| Formula | Symmetry | Method | Result |
|---|---|---|---|
| Rh2ZrTe3 | P21/m | r²SCAN+rVV10 | nearest-neighbour Rh–Te distance 2.58 Å; nearest-neighbour Rh–Zr distance 2.82 Å |
| YScZn4 | P6/mmm | r2SCAN meta-GGA | shortest Zn–Zn bond length 2.51 Å; nearest-neighbour Sc–Zn distance 2.90 Å; nearest-neighbour Y–Zn distance 3.17 Å |
| MgGa | Cmcm | r2SCAN meta-GGA | shortest Ga–Ga bond length 2.53 Å; nearest-neighbour Mg–Ga distance 2.73 Å |
| SrCo3Ge2 | P63/mmc | r2SCAN meta-GGA | nearest-neighbour Co–Ge distance 2.35 Å; shortest Co–Co bond length 2.46 Å; nearest-neighbour Sr–Ge distance 3.14 Å |
| Ti5FeSb3 | P63/mcm | r2SCAN meta-GGA | nearest-neighbour Ti–Fe distance 2.57 Å; shortest Ti–Ti bond length 2.73 Å; nearest-neighbour Ti–Sb distance 2.78 Å |
| Sc5TiNi6 | Immm | r2SCAN meta-GGA | nearest-neighbour Ti–Ni distance 2.53 Å; nearest-neighbour Sc–Ni distance 2.65 Å |
| LaAsO3 | R3m | r2SCAN meta-GGA | nearest-neighbour As–O distance 1.79 Å; nearest-neighbour La–O distance 2.34 Å |
| Au2GaBi | Pmmn | r2SCAN meta-GGA | nearest-neighbour Au–Ga distance 2.65 Å; nearest-neighbour Au–Bi distance 3.00 Å |
| Tl2ZrBr6 | R-3 | r²SCAN+rVV10 | nearest-neighbour Zr–Br distance 2.63 Å; nearest-neighbour Tl–Br distance 3.33 Å |
| PbY6O12 | P-1 | r2SCAN meta-GGA | nearest-neighbour Pb–O distance 2.13 Å; nearest-neighbour Y–O distance 2.20 Å |
| HfIrGe | P-62m | r2SCAN meta-GGA | nearest-neighbour Ir–Ge distance 2.58 Å; nearest-neighbour Hf–Ir distance 2.75 Å |
| AgGa2 | P4/mmm | r2SCAN meta-GGA | shortest Ga–Ga bond length 2.48 Å; nearest-neighbour Ag–Ga distance 2.78 Å |
| Ho4RhIn | F-43m | r2SCAN meta-GGA | nearest-neighbour Ho–Rh distance 2.79 Å; shortest In–In bond length 3.17 Å; nearest-neighbour Ho–In distance 3.21 Å |
| Ir2HfAl | P4/mmm | r2SCAN meta-GGA | nearest-neighbour Ir–Al distance 2.74 Å; nearest-neighbour Ir–Hf distance 2.74 Å |
| C27H24FeN2 | P1 | r²SCAN+rVV10 | nearest-neighbour H–C distance 1.08 Å; nearest-neighbour N–C distance 1.34 Å; shortest C–C bond length 1.37 Å; nearest-neighbour Fe–C distance 2.02 Å |
| Y5NS5 | C2/m | r2SCAN meta-GGA | nearest-neighbour Y–N distance 2.47 Å; nearest-neighbour Y–S distance 2.64 Å |